Calculated properties

formula, symmetry, functional, remark, result
tetragonal TeO₂, P4₂/mbc, HSE06, -, conventional cell volume (24 atoms) 405.8 Å³; volume per atom 16.91 Å³
orthorhombic ordered Cd₀.₁Zn₀.₉, Amm2, PET-MAD-S 1.6 (machine-learned potential), doubtful: it relaxed to a cell whose proportions differ from the given one's by over 8%, cell volume V (20 atoms) 300.9 Å³
monoclinic wolframite ScNbO₄, -, r2SCAN+rVV10, -, unit cell volume 138.5 Å³; number of formula units Z 2; volume per atom 11.54 Å³
rhombohedral La₄MgAl₂, R3̄m, r²SCAN, -, "cell volume V (hexagonal axes, 21 atoms) 651.0 Å³; volume per atom 31.00 Å³"
monoclinic Y₈InGa₃O₂, Pm, r²SCAN, -, conventional cell volume (14 atoms) 349.4 Å³; volume per atom 24.95 Å³
hexagonal CrMn₄In, P6₃mc, GGA-PBE, -, cell volume (12 atoms) 153.4 Å³
trigonal Sc₂InN₃, P3̄m1, SCAN, -, conventional cell volume (Z = 1) 70.48 Å³
orthorhombic ZnSnPBi, I2₁2₁2₁, r²SCAN, -, cell volume 448.5 Å³; number of formula units Z 4; volume per atom 28.03 Å³
Co2PdAu5Ni6, C2, GGA-PBEsol, -, unit cell volume 368.8 Å³; number of formula units Z 2
monoclinic Ba₂Mn₂Rh₂As₃P, C2, GGA-PBEsol, -, volume of the unit cell 398.0 Å³; number of formula units Z 2; volume per atom 19.90 Å³
L12 TaRh₃, -, PET-MAD-S 1.6 (machine-learned potential), -, conventional cell volume (4 atoms) 57.87 Å³
tetragonal Mo₃Ta₅, P4/mmm, r²SCAN, -, volume of the unit cell 136.3 Å³; number of atoms in the cell 8; volume per atom 17.04 Å³
PbVO2(SeO3)F, Pbca, HSE06, -, cell volume (72 atoms) 1075 Å³
triclinic TiGeSi₂N₄O₂, P1, GGA-PBE, -, unit-cell volume (10 atoms) 138.0 Å³
SiGe, R-3m, HSE06, -, volume of the unit cell (hexagonal axes) 514.8 Å³; number of atoms in the cell 24; volume per atom 21.45 Å³
rhombohedral Cs₂NaAl₃F₁₂, R3̄m, r2SCAN+rVV10, -, unit-cell volume (hexagonal axes) 764.6 Å³; number of atoms in the cell 54; volume per atom 14.16 Å³
rhombohedral CdGaSbTe, R3m, r²SCAN, -, "unit cell volume (hexagonal axes, Z = 3) 382.2 Å³"
CsPuO4, P21/c, r²SCAN, -, cell volume V (24 atoms) 443.5 Å³; volume per atom 18.48 Å³
rock salt HfC, -, PBEsol+SOC, -, cell volume 97.58 Å³; number of atoms in the cell 8
orthorhombic Cu₂ZnSiSe₄, -, HSE06, -, volume of the unit cell (Z = 2) 344.5 Å³; volume per atom 21.53 Å³
orthorhombic Zr₄C₂N, Cmmm, r²SCAN, -, unit-cell volume (Z = 2) 204.3 Å³
orthorhombic In₄GaB₂Sb₇, Imm2, r²SCAN, -, volume of the unit cell (28 atoms) 803.9 Å³
Mn4Te5, I4/m, r²SCAN, -, cell volume V (Z = 2) 471.4 Å³
RhBeB, F-43m, r²SCAN, -, unit-cell volume 130.2 Å³; number of atoms in the cell 12
monoclinic Mg₂ZnC₃N₆, C2/m, r²SCAN, -, volume of the unit cell (Z = 2) 258.5 Å³; volume per atom 10.77 Å³
monoclinic MgCd₂O₃, Cm, SevenNet-l3i5 (machine-learned potential), -, conventional cell volume 368.0 Å³; number of atoms in the cell 24
cubic Ru₂NiAl, Fm3̄m, GGA-PBEsol, -, unit-cell volume (Z = 4) 201.4 Å³; volume per atom 12.59 Å³
tetragonal KInTe₂, I4/mcm, AM05, -, cell volume 559.1 Å³; number of formula units Z 4
monoclinic La₂V₂Ge₃, P2/m, r²SCAN, -, volume of the conventional unit cell (70 atoms) 1502 Å³
orthorhombic Ti₅Co₂Zn₄, Pbam, r²SCAN, -, volume of the unit cell (Z = 2) 317.5 Å³
rhombohedral Hg₂PBr, R3m, PBE+D4, -, unit-cell volume (hexagonal axes) 360.8 Å³; number of formula units Z 3
orthorhombic Ta₂NbRu₃, Pmma, r²SCAN, -, volume of the unit cell 188.9 Å³; number of atoms in the cell 12